| compound | symmetry | case | functional | remark | result |
|---|---|---|---|---|---|
| monoclinic K2Cu2NiF6 | C2/m | - | r2SCAN+U shifted to the HSE06 gap | - | long-wavelength refractive index 1.57; ε_∞ 2.48; refractive index n (λ = 589 nm) 1.60; Δn (long-wavelength limit) 0.102; refractive-index anisotropy at 589 nm 0.124; Abbe coefficient 25 |
| orthorhombic NbOF3 | Aem2 | at 300 K | r2SCAN+rVV10 | - | frequency ω at which the normalized cumulative κ_L reaches 50% 89 cm^-1; frequency ω at which the normalized cumulative κ_L reaches 90% 659 cm^-1 |
| orthorhombic CaSc2S4 | Pnma | Zr_Sc center, site 4c at 0.09 0.25 0.9 | r2SCAN with HSE06 band edges | - | unpaired electron number in the q = +1 state 0.00; unpaired electron number in the q = 0 state 1 |
| tetragonal Ir2Au | I4/mmm | - | PET-OMAD-S (machine-learned potential) | - | lowest zone-center optical phonon frequency (negative if imaginary) 85.65 cm^-1 |
| hexagonal Ni3GaB | P63/mmc | - | r2SCAN meta-GGA | - | unscreened Drude plasma energy 4.16 eV; unscreened plasma energy (minimum over polarisation directions) 4.02 eV; lowest plasmon energy 17.21 eV; −ε_1/ε_2 at 633 nm 0.13; solar absorptivity of the opaque material 44 %; daylight transmittance of a 10 nm film 37 % |
| orthorhombic CsRb2SrBr5 | Immm | - | r2SCAN+rVV10 | - | magnitude of the Rb quadrupole coupling constant 9.18 MHz; Rb NQR frequency ν_NQR (highest line) 4.65 MHz; principal component of the electric field gradient at the strontium site 1.69 ×10²¹ V/m²; Sr-site field-gradient asymmetry parameter 0.31; magnitude of the Sr quadrupole coupling constant 12.5 MHz; Sr NQR frequency ν_NQR (highest line) 2.07 MHz |
| triclinic BaAg2SnSeS3 | P1 | La_Ba center, in the growth that favours it most | r2SCAN+rVV10 with HSE06 band edges | further charges may be stable | formation energy for E_F in the middle of the band gap 1.29 eV |
| DyCu3Mn4O12 | Im-3 | - | r2SCAN+U | - | average volume per atom 9.6 Å³/atom |
| polar orthorhombic ZrO2 | - | Fe_i center | r2SCAN with HSE06 band edges | further charges may be stable | unpaired electron number in the q = +4 state 2; unpaired electron number in the q = +3 state 1; unpaired electron number in the q = +1 state 3; unpaired electron number in the q = -1 state 1 |
| trigonal Co2Cu7 | P-31m | - | DFT-LDA | - | net magnetic moment μ 0.30 μ_B/atom |
| PbxCa1−xSe (x = 0.756) | Fm-3m | substitutionally disordered alloy | r2SCAN+rVV10 | - | alloy mixing energy E_mix 11.8 meV per atom; solid-solution interaction parameter W 0.128 eV per shared site; mass density 7.20 g cm⁻³; excess volume relative to Vegard's law 0.6 % |
| monoclinic CsCoAsCl6 | C2 | - | r2SCAN+U+rVV10 | - | saturation magnetisation μ_0M_s 0.13 T |
| amorphous Al12.8Sn12In7.5Ga5.3O62.4 | - | - | r2SCAN+rVV10 | a learned potential made the glass; this method failed its lab check; its conductivities tend to be low | κ_AF at 600 K 0.960 W/m·K |
| rhombohedral Ca2SeCl2 | R-3m | - | r2SCAN+rVV10 | - | energy separation between the two highest valence bands 0.00 eV |
| triclinic RbBa2MnCl8 | P-1 | - | r2SCAN+U+rVV10 | - | magnitude of the Ba quadrupole coupling constant 41.8 MHz; Ba NQR frequency ν_NQR (highest line) 22.8 MHz; principal component of the electric field gradient at the manganese site -1.45 ×10²¹ V/m²; Mn-site field-gradient asymmetry parameter 0.19; magnitude of the Mn quadrupole coupling constant 11.6 MHz; Mn NQR frequency ν_NQR (highest line) 3.45 MHz |
| monoclinic PbUV2O9 | P21/c | - | r2SCAN meta-GGA | - | mean atoms-in-molecules (AIM) charge on Pb 1.58 e; mean atoms-in-molecules (AIM) charge on U 3.08 e; mean atoms-in-molecules (AIM) charge on V 2.27 e; mean atoms-in-molecules (AIM) charge on O -1.02 e |
| rhombohedral Ir3Cu2 | R-3m | - | DFT (PBEsol) | - | average volume per atom 13.2 Å³/atom |
| Rb3ScS3 | C2/m | - | r2SCAN+rVV10 | - | Rb 4p electron count per atom (filled states) 6.0; Rb 4p-band center vs. VBM (occupied states) -10.10 eV; Sc 3d electron count per atom (filled states) 1.7; S 3p electron count per atom (filled states) 5.1; S 3p-band center vs. VBM (occupied states) -0.84 eV |
| trigonal YMgPt2Ge2 | P-3m1 | - | r2SCAN meta-GGA | - | closest Pt–Ge contact distance 2.49 angstrom; closest Mg–Pt contact distance 2.86 angstrom; closest Y–Ge contact distance 3.15 angstrom |
| orthorhombic BaAc2H8 | Immm | - | r2SCAN meta-GGA | - | Ba 5p electron count per atom (filled states) 6.0; Ba 5p-band center vs. VBM (occupied states) -11.97 eV; Ac 6d electron count per atom (filled states) 1.9; Ac 6d-band center vs. VBM (occupied states) -2.35 eV; Ac 5f electron count per atom (filled states) 0.4; Ac 5f-band center vs. VBM (occupied states) -1.54 eV |
| tetragonal Rh2AuAl | P4/mmm | - | WC | - | lowest zone-center optical phonon frequency (negative if imaginary) 68.26 cm^-1 |
| rhombohedral AuCrF6 | R-3 | - | r2SCAN+U | - | G 27.8 GPa; E-modulus 69.7 GPa; Poisson ratio (ν) 0.25; mass density 6.02 g cm⁻³; bulk modulus 45.4 GPa; universal anisotropy 4.3 |
| trigonal Ga3Cu3SeS5 | P31m | - | PET-OMat-S (machine-learned potential) | - | formation energy per atom -0.38 eV per atom |
| monoclinic C2H6Br2S | P21/c | - | HSE06 hybrid DFT | - | calculated min. direct gap 3.53 eV; calculated E_g^SOC 3.46 eV |
| cubic MgIrCuZn | F-43m | - | r2SCAN meta-GGA | - | formation energy per atom -0.22 eV per atom |
| rhombohedral TiVMo2O6 | R3 | +2.4% biaxial strain in the (0001) plane | DFT-LDA | doubtful | D(E) averaged from about 0.2 eV below to about 0.2 eV above E_F 0.728 states/eV per atom; spin polarization near the Fermi level -8.53 %; maximum site-projected spin moment 1.056 μ_B |
| orthorhombic ScVF7 | Cmcm | - | r2SCAN+U | - | C44 40.7 GPa; C55 81.5 GPa; C66 6.7 GPa |
| rhombohedral CaBiFeTiO6 | R3 | - | HSE06, on the structure from r2SCAN+U | - | ε_∞ 5.68 |
| rhombohedral BaBiF6 | R-3m | - | r2SCAN shifted to the HSE06 gap | - | long-wavelength refractive index 1.87; ε_∞ 3.49; refractive index n (λ = 589 nm) 1.31; Δn (long-wavelength limit) 0.384; refractive-index anisotropy at 589 nm 0.797; direct optical absorption onset E_onset at 1 μm⁻¹ 1.59 eV |
| tetragonal YLuV2Se8 | I-4 | -0.75% biaxial strain in the (001) plane | DFT (PBEsol) | - | lowest zone-center optical phonon frequency (negative if imaginary) 28.67 cm^-1 |
| CrB-type NiB | - | +4.5% shear strain between [010] and [100] | r2SCAN meta-GGA | - | lowest zone-center optical phonon frequency (negative if imaginary) 205.4 cm^-1 |
| orthorhombic InGaS3 | Cmc21 | V_Ga center | r2SCAN+rVV10 with HSE06 band edges | further charges may be stable | (+1/+3) thermodynamic transition level above the valence band edge 0.70 eV; (+1/+3) thermodynamic transition level below the conduction band edge 2.07 eV; (−1/+1) thermodynamic transition level above the valence band edge 1.58 eV; (−1/+1) thermodynamic transition level below the conduction band edge 1.19 eV |